Calculated properties

- Rh3Ir [Cmmm]: DFT (r2SCAN) volume of the conventional unit cell 110.6 Å³, number of formula units Z 2
- Hg3 S1 Se1 Te1 [Cm]: SevenNet-0 (machine-learned potential) volume of the conventional unit cell (12 atoms) 377.9 Å³, volume per atom 31.49 Å³